DFT results

R-3m B6P(01-12) on Cmcm Ta3N5(001) by r2SCAN+rVV10 with HSE06 band edges => valence band offset of B$_6$P with respect to Ta$_3$N$_5$ 0.893 eV, conduction band offset of B$_6$P with respect to Ta$_3$N$_5$ 1.86 eV
Pnma SrSnO3(010) on I4/mmm Ba2ZrO4(001) by r2SCAN+rVV10 with HSE06 band edges => valence band offset of SrSnO$_3$ with respect to Ba$_2$ZrO$_4$ -0.348 eV, conduction band offset of SrSnO$_3$ with respect to Ba$_2$ZrO$_4$ -1.38 eV